## rhombohedral Li-Mg-Zn-Al compound LiMg3Zn6Al2 (#160)
r2SCAN+D3(BJ) results
conventional cell volume (hexagonal axes, Z = 3): 575.8 Å³

## RhCu4Al5 (C2/m)
r2SCAN+rVV10 results
conventional cell volume: 276.1 Å³
number of atoms in the cell: 20

## monoclinic Mg2SnGeP4 (#7)
r2SCAN meta-GGA results
conventional cell volume: 377.1 Å³
number of formula units Z: 2

## monoclinic Na2Si7As6 (#11)
r2SCAN+rVV10 results
conventional cell volume: 685.8 Å³
number of formula units Z: 2

## ordered Hf0.5Zr0.5O2 (#115)
r2SCAN meta-GGA results
conventional cell volume (6 atoms): 66.71 Å³
volume per atom: 11.12 Å³

## triclinic Hf3WO8 (hafnium tungsten oxide) (#1)
GGA-PBE results
conventional cell volume (Z = 1): 138.2 Å³

## BaZn2Si (P63/mmc)
GGA-PBEsol results
conventional cell volume (8 atoms): 181.0 Å³

## tetragonal ordered PbZr0.5Ti0.5O3 (#99)
MACE-MPA-0 (machine-learned potential) results
conventional cell volume (10 atoms): 146.8 Å³
volume per atom: 14.68 Å³

## Rb2MgCrH6 (P-3m1)
r2SCAN meta-GGA results
conventional cell volume: 159.5 Å³
number of atoms in the cell: 10

## tetragonal Ti-Mo-Pt-Al compound TiMo2Pt2Al3 (#99)
r2SCAN-L results
conventional cell volume: 121.6 Å³
number of formula units Z: 1

## tetragonal ordered Na0.5Li0.5GaSe2 (#82)
GGA-PBEsol results
conventional cell volume (16 atoms): 397.9 Å³

## BaRhIrSn2 (P4/nmm)
DFT-LDA results
conventional cell volume: 225.3 Å³
number of atoms in the cell: 10

## cubic SnPo (#216)
PET-MAD-S 1.6 (machine-learned potential) results
conventional cell volume: 381.4 Å³
number of formula units Z: 4

## monoclinic ordered Mg0.5Zn0.5O (#6)
PET-OMat-S (machine-learned potential) results
conventional cell volume (12 atoms): 119.2 Å³
volume per atom: 9.931 Å³

## orthorhombic BeZnAsI (#33)
r2SCAN+rVV10 results
conventional cell volume (16 atoms): 383.5 Å³

## monoclinic Pa-Hf compound Pa5Hf (#12)
r2SCAN meta-GGA results
conventional cell volume: 289.2 Å³
number of formula units Z: 2
volume per atom: 24.10 Å³